Simulation summary

AuBaCu$_5$P$_2$ (P4/mmm, no. 123) was studied in r2SCAN meta-GGA, where its B$_0$ equals 80 GPa.

Within MACE-MPA-0 (machine-learned potential), CoLaMnP$_2$ (F222, no. 22) is found to have a B$_0$ of 96 GPa.

AsMg$_2$P$_3$Sn$_2$ (C2, no. 5) was studied in PBEsol+D3(BJ), where its B$_0$ equals 63 GPa.

Within r2SCAN meta-GGA, AuPd$_8$Se$_2$ (Cm, no. 8) is found to have a B$_0$ of 147 GPa.